First-principles data

## CuMg3Ca (Cmmm)
r2SCAN results
ε2 at 0.5 eV excluding the intraband (Drude) term: 86
ε2 at 0.75 eV excluding the intraband (Drude) term: 50
ε2 at 1 eV excluding the intraband (Drude) term: 32
ε2 at 1.25 eV excluding the intraband (Drude) term: 31
ε2 at 1.5 eV excluding the intraband (Drude) term: 25
ε2 at 2 eV excluding the intraband (Drude) term: 10